DFT results

According to r²SCAN, Li₅OCl₃ (No. 129) (no spin) has a calculated band gap of 5.9 eV.
According to GGA-PBE, ordered Sc₀.₅In₀.₅N (No. 160) has a calculated band gap of 1.2 eV.